DFT results

- NaTlMoBr6 (space group P-31c): r²SCAN + SOC magnetocrystalline anisotropy K 0.053 MJ/m³, E_MCA 0.089 meV per magnetic atom